Computed values

| Compound | Symmetry | Functional | Result |
|---|---|---|---|
| Ti3InS6 | R-3 | r2SCAN+D3(BJ)-ATM | cell volume (hexagonal axes, 30 atoms) 667.0 Å³; volume per atom 22.23 Å³ |
| A15 V3Si | Pm-3n | r2SCAN meta-GGA | unit cell volume (Z = 2) 102.3 Å³ |
| YScCO | P63mc | HSE06 hybrid DFT | unit cell volume 122.4 Å³; number of atoms in the cell 8 |
| PdPt2PTe | P2_1/m | PET-OMat-S (machine-learned potential) | volume of the unit cell (Z = 2) 185.5 Å³ |
| SbF3 (antimony(III) fluoride) | Pnma | rev-vdW-DF2 | volume of the unit cell (16 atoms) 261.9 Å³ |
| Li3Te2 | P4mm | SCAN | unit-cell volume 123.3 Å³; number of formula units Z 1 |
| Cu3Be2Zn | P4/mmm | r2SCAN meta-GGA | conventional cell volume 63.12 Å³; number of formula units Z 1 |
| NbMoSe3Te | P3m1 | r2SCAN+rVV10 | unit cell volume 136.4 Å³; number of atoms in the cell 6 |
| HfTaSb | Pnma | r2SCAN meta-GGA | volume of the conventional unit cell 244.9 Å³; number of formula units Z 4 |
| Ca3Pt2As3 | Cmcm | r2SCAN meta-GGA | cell volume (32 atoms) 700.5 Å³ |
| CaTeCl6 | R-3 | r2SCAN+rVV10 | unit cell volume (hexagonal axes) 645.1 Å³; number of atoms in the cell 24; volume per atom 26.88 Å³ |
| Zr4O | Pm-3m | DFT (PBEsol) | cell volume V (5 atoms) 90.89 Å³; volume per atom 18.18 Å³ |
| TiNb2MoN4 | Pmm2 | rev-vdW-DF2 | unit-cell volume (Z = 1) 82.17 Å³ |
| K4Nb2S11 | Pca21 | AM05 | cell volume V 1836 Å³; number of atoms in the cell 68 |
| As (arsenic) | P4_2/mnm | r2SCAN+D3(BJ) | conventional cell volume (4 atoms) 90.12 Å³ |
| Li2SmScFe2H12 | I-42d | r2SCAN meta-GGA | conventional cell volume (Z = 4) 558.0 Å³ |
| Fr3HI2 | P-3m1 | r2SCAN+rVV10 | unit cell volume (Z = 1) 299.8 Å³ |
| LiCaP | Pnma | r2SCAN+rVV10 | unit cell volume 225.7 Å³; number of formula units Z 4 |
| MnPtSi2 | P2_1/m | DFT (PBEsol) | conventional cell volume 105.6 Å³; number of formula units Z 2; volume per atom 13.20 Å³ |
| GaAlAsSb | P3m1 | DFT (PBEsol) | volume of the conventional unit cell 102.6 Å³; number of formula units Z 1 |
| Ti2Ge | P4/nmm | rev-vdW-DF2 | unit cell volume (Z = 2) 96.68 Å³; volume per atom 16.11 Å³ |
| YNiCu | P-6m2 | DFT-LDA | volume of the unit cell 49.30 Å³; number of formula units Z 1 |
| HgCdIn4Se8 | F-43m | r2SCAN+rVV10 | unit cell volume 1481 Å³; number of formula units Z 4; volume per atom 26.44 Å³ |
| Ti2CGe MAX phase | - | DFT (PBEsol) | unit-cell volume 104.0 Å³; number of atoms in the cell 8 |